WHfO4 (Pmn21) was studied in r²SCAN, where its cell volume V equals 143.1 Å³ and its number of atoms in the cell equals 12. Within r2SCAN+D3(BJ), Mo₂ReS₄Se₂ (Cm, #8) is found to have a cell volume V of 338.0 Å³, a number of formula units Z of 2 and a volume per atom of 18.78 Å³. NbMoS₂Se₂ (R3m, #160) was studied in rev-vdW-DF2, where its cell volume V (hexagonal axes) equals 359.7 Å³, its number of formula units Z equals 3 and its volume per atom equals 19.99 Å³. Within r2SCAN+U, Ba₂₄AlV₇O₄₀ (I4̄m2, #119) is found to have a cell volume V (144 atoms) of 2507 Å³. Within r²SCAN, Sr₄PCl₅ (Immm, #71) is found to have a cell volume V (20 atoms) of 609.6 Å³ and a volume per atom of 30.48 Å³. spinel TiS₂ was studied in GFN1-xTB (tight binding), where its cell volume V equals 900.7 Å³ and its number of atoms in the cell equals 48. Within PET-OMat-S (machine-learned potential), Ga3AlPAs3 (Amm2) is found to have a cell volume V (16 atoms) of 368.0 Å³. Within r²SCAN, NiMnVO5 (C2/c) is found to have a cell volume V (Z = 4) of 373.1 Å³. CrFe (Pm3̄m, #221) was studied in PET-OMat-S (machine-learned potential), where its cell volume V equals 22.56 Å³ and its number of formula units Z equals 1. NaLiTi4O8 (F-43m) was studied in GGA-PBE, where its cell volume V (56 atoms) equals 634.0 Å³. Within r²SCAN, KAgZnS₂ (I4̄m2, #119) is found to have a cell volume V of 221.5 Å³ and a number of atoms in the cell of 10. Within MACE-MPA-0+D3(BJ) (machine-learned potential), PbZn₅S₆ (P3m1, #156) is found to have a cell volume V of 255.7 Å³, a number of formula units Z of 1 and a volume per atom of 21.31 Å³. Within r2SCAN+rVV10, TeOF2 (P21) is found to have a cell volume V of 233.9 Å³ and a number of atoms in the cell of 16. DyTaC₂ (R3̄m, #166) was studied in r²SCAN, where its cell volume V (hexagonal axes, 12 atoms) equals 157.3 Å³ and its volume per atom equals 13.11 Å³. Ac₂NTe (P4/nmm, #129) was studied in GGA-PBEsol, where its cell volume V (Z = 2) equals 226.4 Å³. Within HSE, VCu5Sn2 (Pm) is found to have a cell volume V (Z = 1) of 120.2 Å³. Within r2SCAN+rVV10, Ag₂SnSe₂S (Cmc2₁, #36) is found to have a cell volume V of 624.7 Å³ and a number of formula units Z of 4. TaW₆Al (P4/mmm, #123) was studied in EAM (force field), where its cell volume V (8 atoms) equals 131.8 Å³ and its volume per atom equals 16.47 Å³. ZrTaSi (Fmmm, #69) was studied in r²SCAN, where its cell volume V (24 atoms) equals 417.4 Å³ and its volume per atom equals 17.39 Å³. Within r²SCAN, SrMgSn (Pnma, #62) is found to have a cell volume V of 354.9 Å³ and a number of formula units Z of 4. V₂MnFe (P4/mmm, #123) was studied in MACE-MPA-0 (machine-learned potential), where its cell volume V equals 47.13 Å³ and its number of formula units Z equals 1. PbZn₃Se₂Te₂ (Cm, #8) was studied in r²SCAN, where its cell volume V equals 466.8 Å³ and its number of formula units Z equals 2. Ba₄CaCdBi₄ (I222, #23) was studied in r2SCAN+rVV10, where its cell volume V (Z = 2) equals 816.2 Å³. Within GGA-PBE, Cu₂SiP₂ (Pmmm, #47) is found to have a cell volume V of 77.51 Å³ and a number of formula units Z of 1.